cubic O3SrV (No. 221) | r²SCAN, harmonic | maximum Γ-point phonon frequency ω_max (r²SCAN, no non-analytic term correction) 554 cm⁻¹ | largest imaginary phonon frequency (r2SCAN, given as negative, 0 if none) -110 cm⁻¹ | r2SCAN-calculated lowest optical vibrational frequency at Γ (minus sign for imaginary modes) 165 cm⁻¹ | ω_max (r2SCAN) 594 cm⁻¹ | minimum r2SCAN phonon frequency at cell-doubling zone-boundary points (negative if imaginary) -110 cm⁻¹